Compound, Space group, Theory, Result
Hf2ZrIn3, Cmmm, r²SCAN, imaginary part of the interband dielectric function at 3 eV 16; imaginary part of the interband dielectric function at 5 eV 12
La2PdPt3As4, P-4m2, r²SCAN, imaginary part of the interband dielectric function at 3 eV 12; imaginary part of the interband dielectric function at 5 eV 8.5
CaRu2B6, Immm, r²SCAN, imaginary part of the interband dielectric function at 3 eV 9.7; imaginary part of the interband dielectric function at 5 eV 10
Sc3SnO, P4/mbm, r²SCAN, imaginary part of the interband dielectric function at 0.5 eV 55; imaginary part of the interband dielectric function at 0.75 eV 39; imaginary part of the interband dielectric function at 1 eV 26; imaginary part of the interband dielectric function at 1.25 eV 22; imaginary part of the interband dielectric function at 1.5 eV 16; imaginary part of the interband dielectric function at 2 eV 9.8
Hf2AuAl2, P4/mbm, r²SCAN, imaginary part of the interband dielectric function at 0.5 eV 9.2; imaginary part of the interband dielectric function at 0.75 eV 30; imaginary part of the interband dielectric function at 1 eV 27; imaginary part of the interband dielectric function at 1.25 eV 19; imaginary part of the interband dielectric function at 1.5 eV 21; imaginary part of the interband dielectric function at 2 eV 22
Sc6RhAu5, Cmmm, r²SCAN, imaginary part of the interband dielectric function at 3 eV 7.8; imaginary part of the interband dielectric function at 5 eV 8.4
ScCoNi2Ga4, R-3m, r²SCAN, imaginary part of the interband dielectric function at 0.5 eV 67; imaginary part of the interband dielectric function at 0.75 eV 45; imaginary part of the interband dielectric function at 1 eV 30; imaginary part of the interband dielectric function at 1.25 eV 24; imaginary part of the interband dielectric function at 1.5 eV 20; imaginary part of the interband dielectric function at 2 eV 14
YNiAl5, P4/mmm, r²SCAN, imaginary part of the interband dielectric function at 0.5 eV 14; imaginary part of the interband dielectric function at 0.75 eV 15; imaginary part of the interband dielectric function at 1 eV 20; imaginary part of the interband dielectric function at 1.25 eV 23; imaginary part of the interband dielectric function at 1.5 eV 20; imaginary part of the interband dielectric function at 2 eV 24
MgHf2Cu6, P6/mmm, r²SCAN, imaginary part of the interband dielectric function at 3 eV 11; imaginary part of the interband dielectric function at 5 eV 6.3
Ca3Pd2Ag, Cmmm, r²SCAN, imaginary part of the interband dielectric function at 0.5 eV 26; imaginary part of the interband dielectric function at 0.75 eV 29; imaginary part of the interband dielectric function at 1 eV 38; imaginary part of the interband dielectric function at 1.25 eV 41; imaginary part of the interband dielectric function at 1.5 eV 20; imaginary part of the interband dielectric function at 2 eV 6.0
La3MgZn8, R3m, r²SCAN, imaginary part of the interband dielectric function at 3 eV 9.8; imaginary part of the interband dielectric function at 5 eV 6.0
Zn2SnTe4, P-42m, r2SCAN+rVV10, imaginary part of the interband dielectric function at 3 eV 8.1; imaginary part of the interband dielectric function at 5 eV 12
Sr2Ag4AuGa3, P-4m2, r²SCAN, imaginary part of the interband dielectric function at 0.5 eV 79; imaginary part of the interband dielectric function at 0.75 eV 54; imaginary part of the interband dielectric function at 1 eV 36; imaginary part of the interband dielectric function at 1.25 eV 28; imaginary part of the interband dielectric function at 1.5 eV 19; imaginary part of the interband dielectric function at 2 eV 11
FeCo2Ir, Fm-3m, r²SCAN, imaginary part of the interband dielectric function at 3 eV 20; imaginary part of the interband dielectric function at 5 eV 6.6
Ca2Ni4AlSi3, P-4m2, r²SCAN, imaginary part of the interband dielectric function at 0.5 eV 97; imaginary part of the interband dielectric function at 0.75 eV 49; imaginary part of the interband dielectric function at 1 eV 28; imaginary part of the interband dielectric function at 1.25 eV 20; imaginary part of the interband dielectric function at 1.5 eV 14; imaginary part of the interband dielectric function at 2 eV 11
RhPd3Pt4, I4/mmm, r²SCAN, imaginary part of the interband dielectric function at 3 eV 12; imaginary part of the interband dielectric function at 5 eV 4.3